Simulation summary

## monoclinic NiP2 (space group C2/c)
MACE-MPA-0+D3(BJ) (machine-learned potential) results
unit-cell volume (12 atoms): 169.8 Å³